DFT results

According to r2SCAN+SOC, As₄Ni₂Pd₂Ti₂Zr [Pm, no. 6] (remark: The undoped crystal's own electrons and holes change the coefficient by 10 μV/K or more up to 10²⁰ per cm³ at 300 K, up to 10²¹ at 600 K and up to 10²¹ at 900 K, and the second set's often at heavier doping and lower temperature too. Those values, of which some even have their sign reversed, hang on the overlap, and on giving electrons and holes the same relaxation time. r2SCAN can close a real gap) has an intrinsic σ/τ at 300 K of 18 ×10¹⁸ per Ω m s, an intrinsic σ/τ at 600 K of 22 ×10¹⁸ per Ω m s and an intrinsic σ/τ at 900 K of 26 ×10¹⁸ per Ω m s.
At the HSE06 level, a lithium interstitial in amorphous O₀.₆Al₀.₄ (remark: this method failed its lab check; a learned potential made the glass; the carrier often lies away from the defect) shows a standard deviation of the thermodynamic transition level ε(+1/0) with respect to the VBM, over sites of 0.33 eV.
According to r2SCAN-L, B₂Pd₃Yb [P6/mmm, no. 191] has an electronic density of states near the Fermi level (within about 0.2 eV) of 0.393 states/eV per atom.
According to r2SCAN, Sc2S3 [Fddd] has a modulus of elasticity in shear of 42 GPa and a modulus of elasticity in tension of 102 GPa.
According to r2SCAN+rVV10, (NH4)4Rh(NO3)Cl6 [R32] (remark: has imaginary modes) has a most negative phonon frequency of -144 1/cm, an upper limit of the phonon spectrum of 3409 1/cm and a zone-center wavenumber νLO of the highest longitudinal mode of 3395 1/cm.
According to r2SCAN+rVV10, BrCl₅Pb [C2/c, no. 15] has an average QTAIM atomic volume of Pb of 20.3 Å^3, an average QTAIM atomic volume of Br of 33.8 Å^3 and an average QTAIM atomic volume of Cl of 33.3 Å^3.
At the r2SCAN+U level, NiF3 [C2] shows an energy above hull (E_hull) of 76 meV atom⁻¹ and a mass density of 4.28 g/cm³.
At the r2SCAN level, Ca₃P₂Pd₄Sn₂ [P3̄m1, no. 164] shows an unscreened intraband plasma energy of 3.86 eV, a smallest principal Drude plasma energy ħω_p of 0.91 eV, a lowest plasmon frequency of 1.43 eV, a transparency window width above the plasmon energy of 0.00 eV, a solar absorptivity of the opaque material of 50 % and a fraction of daylight transmitted by a 10-nm-thick film of 19 %.
According to r2SCAN, AsAuEu [P6₃/mmc, no. 194] has a Eu 5d PDOS per atom integrated over occupied states of 1.5, a Eu 4f PDOS per atom integrated over occupied states of 6.9, an occupied Eu 4f band center relative to the Fermi level of -0.42 eV, an Au 5d PDOS per atom integrated over occupied states of 9.5, an occupied Au 5d band center relative to the Fermi level of -5.52 eV and an As 4s PDOS per atom integrated over occupied states of 1.6.
At the r2SCAN with HSE06 band edges level, oxygen-site carbon in Lu₂O₆W [P2₁2₁2₁, no. 19] (site 4a at 0.18 0.64 0.82) (remark: further charges may be stable) shows a zero-phonon line for hole capture in charge state +1 of 2.62 eV, a reorganization energy for hole capture by the q = +1 defect of 1.06 eV, an average phonon energy ⟨ħω⟩ for hole trapping at a defect of charge +1 of 83 meV, a lower bound on the Huang–Rhys factor S for hole capture in charge state +1 of 12.8, a classical barrier ΔEb for non-radiative hole capture in the +1 charge state of 0.58 eV and a luminescence band maximum for radiative capture of a hole by the defect with charge +1 of 1.57 eV.
According to r2SCAN, RhTi₇ [Fm3̄m, no. 225] (remark: doubtful: the average over energy may be far from the value at the Fermi level itself, and can even change the other way) has an electronic density of states near the Fermi level (within about 0.2 eV) of 1.692 states/eV per atom.
At the r2SCAN level, Zr2NbGe2 [P4/mbm] shows an unscreened intraband plasma energy of 3.49 eV, a smallest principal Drude plasma energy ħω_p of 3.27 eV, a lowest plasmon frequency of 18.33 eV, a solar absorptivity of the opaque material of 48 %, a fraction of daylight transmitted by a 10-nm-thick film of 29 % and a width of the hyperbolic region of 0.00 eV.
At the LAK level, La₂Pt₃RhSn₄ [P4̄m2, no. 115] shows an electronic density of states near the Fermi level (within about 0.2 eV) of 0.548 states/eV per atom.
At the r2SCAN+rVV10 level, GaBr2 [Pnna] shows an average QTAIM charge of Ga of 1.06 e and an average QTAIM charge of Br of -0.53 e.
At the r2SCAN level, NaTlReF6 [P-31c] shows an average QTAIM charge of Na of 0.91 e, an average QTAIM charge of Tl of 0.94 e, an average QTAIM charge of Re of 2.52 e and an average QTAIM charge of F of -0.73 e.
At the r2SCAN+SOC level, In₃Y [I4/mmm, no. 139] shows an electronic density of states near the Fermi level (within about 0.2 eV) of 0.491 states/eV per atom and an avg. Fermi velocity vF of 7.925 10⁵ m/s.